Calculated properties

Task: estimate the HSE06 result for a polonium self-interstitial in GaPoBr in P21/c (remark: further charges may be stable).
Answer: (0/+2) defect level above the top of the valence band 0.85 eV and (0/+2) defect level below the bottom of the conduction band 1.35 eV

Task: estimate the r2SCAN result for Hf2MgN in Cmcm.
Answer: lowest zone-center optical phonon frequency (negative if imaginary) 59.98 cm^-1

Task: estimate the r2SCAN result for the (010) surface of Ca2Zn7Ga in Amm2.
Answer: E_vac − EF 3.97 eV

Q: What does r2SCAN give for TiPt7Si2 in I4/mmm?
A: The mean Bader effective charge QB of Ti is 1.73 e, the mean Bader effective charge QB of Pt is -0.70 e and the mean Bader effective charge QB of Si is 1.60 e.

Q: What does r2SCAN give for Hf6CoBi2 in P-62m?
A: The number of electrons in occupied 5d states per Hf atom is 3.1, the occupied Hf 5d band centre relative to EF is -1.91 eV, the number of electrons in occupied 3d states per Co atom is 7.8, the occupied Co 3d band centre relative to EF is -2.04 eV, the number of electrons in occupied 6s states per Bi atom is 1.5 and the occupied Bi 6s band centre relative to EF is -12.09 eV.

Task: estimate the r2SCAN result for Ba4SrBi3O12 in Im-3m.
Answer: (Vxx − Vyy)/Vzz at the Bi site 0.00, size of the Bi NMR quadrupolar coupling CQ 504 MHz and max. NQR freq. (Bi) 84.1 MHz

Q: What does r²SCAN+U give for Li3Lu3Mo2O12 in Ia-3d?
A: The calculated electronic band gap is 2.75 eV.

Q: What does r2SCAN give for Sc4Os7Ge6 in Im-3m?
A: The size of the Ge NMR quadrupolar coupling CQ is 14.8 MHz and the max. NQR freq. (Ge) is 2.47 MHz.

Q: What does r²SCAN+rVV10 give for Pm-3m Ni3Ge(110) on P4/mmm TiAlN2(001) [rock salt (100)]?
A: The work of separation is 3.50 J m-2, the minimum interfacial distance is 1.92 Å and the contact potential difference Φ(Ni3Ge) − Φ(TiAlN2) is 2.86 eV.

Q: What does LDA give for ZnSb in P-1?
A: The density of states within about 0.2 eV of the Fermi energy is 0.111 states/eV per atom.

Task: estimate the r²SCAN+rVV10 with HSE06 band edges result for a selenium vacancy defect in ordered Mg0.25Hg0.25Cd0.5Se in I-42m (at the defect's most favorable μ limit) (remark: further charges may be stable).
Answer: defect formation energy at the valence band maximum (q = +2) 0.28 eV and defect formation energy at the valence band maximum (q = 0) 1.92 eV

Q: What does r2SCAN give for Sr2MgCu4Si3 in P-4m2?
A: The reflectance at a wavelength of 450 nm is 43 %, the reflectance at a wavelength of 550 nm is 48 %, the reflectance at a wavelength of 633 nm is 57 % and the reflectance at a wavelength of 650 nm is 58 %.